DFT results

According to r²SCAN, manganic fluoride in Pm-3m has a cell volume V (4 atoms) of 56.11 Å³.
According to r²SCAN, CeGeO4 in I41/a has a cell volume V (24 atoms) of 289.4 Å³.
According to GGA-PBEsol, Tl2PdIr2FeTi2 in P-4m2 has a cell volume V of 124.0 Å³ and a number of atoms in the cell of 8.
According to r²SCAN, FeCo3Zn4 in P4/mmm has a cell volume V of 98.09 Å³ and a number of formula units Z of 1.
At the rVV10 level, GaHgSSe in R3m shows a cell volume V (hexagonal axes, Z = 6) of 601.4 Å³ and a volume per atom of 25.06 Å³.
According to r²SCAN, Al4Mn5Ti in P4/mmm has a cell volume V (10 atoms) of 141.3 Å³.
According to PET-OMat-S (machine-learned potential), Al2Ga2N3Sb in Pm has a cell volume V of 118.6 Å³ and a number of formula units Z of 1.
According to r²SCAN, AlHg2AgSe4 in I-42m has a cell volume V (Z = 2) of 432.0 Å³.
According to r2SCAN+rVV10, Al4MgLi2Te8 in P-4 has a cell volume V (Z = 1) of 466.1 Å³.
According to r²SCAN, GaCuCl4 in I-4 (remark: doubtful: it relaxed to a cell whose proportions differ from the given one's by over 8%) has a cell volume V of 299.7 Å³ and a number of atoms in the cell of 12.
At the N12 level, GaAgSi5 in P4/mmm shows a cell volume V of 109.9 Å³ and a number of formula units Z of 1.
At the r²SCAN level, Au2Be3Ca4N4 in Amm2 shows a cell volume V of 417.3 Å³, a number of atoms in the cell of 26 and a volume per atom of 16.05 Å³.
At the r²SCAN level, ScPuNp2P4 in P2/m shows a cell volume V of 180.6 Å³ and a number of atoms in the cell of 8.
At the GGA-PBEsol level, Pt2Fe5 in C2/m shows a cell volume V (14 atoms) of 177.1 Å³.
At the r²SCAN level, RbNa2TaO4 in I-42m shows a cell volume V of 268.5 Å³ and a number of atoms in the cell of 16.
At the r2SCAN+D3(BJ) level, ZnN2F2 in C2/m shows a cell volume V (Z = 2) of 137.9 Å³.
At the r²SCAN level, FeSi-type RuGe shows a cell volume V (Z = 4) of 114.5 Å³.
At the GGA-PBE level, MgLi2 in Cmcm shows a cell volume V of 245.9 Å³ and a number of atoms in the cell of 12.
At the r2SCAN+rVV10 level, Sr3As4O12Cl2 in R-3 shows a cell volume V (hexagonal axes, 63 atoms) of 924.8 Å³.
At the r²SCAN level, Zr3C2Cl2 in P63/mmc shows a cell volume V (Z = 2) of 241.8 Å³.
According to GGA-PBEsol, BaSn2 in P63/mmc has a cell volume V (Z = 2) of 207.8 Å³.
At the WC level, FeRuCaP2 in I-4m2 shows a cell volume V of 149.7 Å³ and a number of atoms in the cell of 10.
According to HSEsol, AlCd2LiS4 in P-42m has a cell volume V of 174.2 Å³ and a number of atoms in the cell of 8.
At the GGA-PBEsol level, AlGaSe3 in R-3c shows a cell volume V (hexagonal axes) of 643.5 Å³ and a number of atoms in the cell of 30.